First-principles data

When Ca$_{3}$Mg$_{2}$Ge$_{2}$WO$_{12}$ (No. 142) is calculated with DFT (r2SCAN), the unit cell volume is 1942 Å³ and the number of formula units Z is 8.

We ran PBEsol+D3 on Ga3AlIn2N6 (P31m) and found that its unit cell volume (12 atoms) is 149.6 Å³.

When tungsten trioxide (No. 197) is calculated with r2SCAN+D4, the unit cell volume (Z = 8) is 420.5 Å³.

When marcasite-type ruthenium dinitride is calculated with DFT (LDA), the unit cell volume is 51.69 Å³, the number of formula units Z is 2 and the volume per atom is 8.614 Å³.